First-principles data

r²SCAN gives Li4FeSb2 (Cm) a conventional cell volume of 530.9 Å³ and a number of atoms in the cell of 28.
GGA-PBEsol predicts that NbW2Mo3C6 (P3m1) has a conventional cell volume (Z = 1) of 125.0 Å³ and a volume per atom of 10.42 Å³.
SevenNet-l3i5 (machine-learned potential) gives InAlP2 (P-4m2) a conventional cell volume of 94.34 Å³, a number of formula units Z of 1 and a volume per atom of 23.59 Å³.
GGA-PBE gives Mn2Zn3Ga2 (Pnma) a conventional cell volume (28 atoms) of 417.2 Å³.